Calculations on CaInGa2 [P4/mmm] with DFT (r2SCAN) yield a real part of the dielectric function at 633 nm of -28 and an imaginary relative permittivity (2nk) at 633 nm of 17.
Calculations on TaSiSe [P4/nmm] with r2SCAN+rVV10 yield a real part of the dielectric function at 633 nm of 7.8 and an imaginary relative permittivity (2nk) at 633 nm of 11.
With DFT (r2SCAN), we obtain for Y2AgGa3 [Fmmm] a real part of the dielectric function at 633 nm of -2.7 and an imaginary relative permittivity (2nk) at 633 nm of 14.
Calculations on Ca8Mg2Al [Imm2] with DFT (r2SCAN) yield a real part of the dielectric function at 633 nm of -8.1 and an imaginary relative permittivity (2nk) at 633 nm of 7.8.
With DFT (r2SCAN), we obtain for Ca2MgAu4Si3 [P-4m2] a real part of the dielectric function at 633 nm of -3.4 and an imaginary relative permittivity (2nk) at 633 nm of 11.
Calculations on TiFeAs [P4/nmm] with DFT (r2SCAN) yield a real part of the dielectric function at 633 nm of -3.1 and an imaginary relative permittivity (2nk) at 633 nm of 24.
With DFT (r2SCAN), we obtain for LaRh3 [P6_3/mmc] a real part of the dielectric function at 633 nm of -12 and an imaginary relative permittivity (2nk) at 633 nm of 31.
Calculations on Yb5Pt3 [P6_3/mcm] with DFT (r2SCAN) yield a real part of the dielectric function at 633 nm of -0.02 and an imaginary relative permittivity (2nk) at 633 nm of 22.
Calculations on Sr3Pt7Cu2 [R-3m] with DFT (r2SCAN) yield a real part of the dielectric function at 633 nm of -6.4 and an imaginary relative permittivity (2nk) at 633 nm of 23.
With DFT (r2SCAN), we obtain for Pd4Zn3In [R-3m] a real part of the dielectric function at 633 nm of -8.0 and an imaginary relative permittivity (2nk) at 633 nm of 5.9.
Calculations on SrRuGa [P4/nmm] with DFT (r2SCAN) yield a real part of the dielectric function at 633 nm of 5.6 and an imaginary relative permittivity (2nk) at 633 nm of 15.
Calculations on GdNiSb2 [P4/nmm] with DFT (r2SCAN) yield a real part of the dielectric function at 633 nm of -2.3 and an imaginary relative permittivity (2nk) at 633 nm of 11.
Calculations on MgZr3PdPt2In2 [Amm2] with DFT (r2SCAN) yield a real part of the dielectric function at 633 nm of -0.99 and an imaginary relative permittivity (2nk) at 633 nm of 28.
With DFT (r2SCAN), we obtain for AgZn4Ga4 [I4/mmm] a real part of the dielectric function at 633 nm of -40 and an imaginary relative permittivity (2nk) at 633 nm of 24.
Calculations on La2Cu5Zn12 [R-3m] with DFT (r2SCAN) yield a real part of the dielectric function at 633 nm of -7.5 and an imaginary relative permittivity (2nk) at 633 nm of 17.
Calculations on YRhC2 [Amm2] with DFT (r2SCAN) yield a real part of the dielectric function at 633 nm of 15 and an imaginary relative permittivity (2nk) at 633 nm of 11.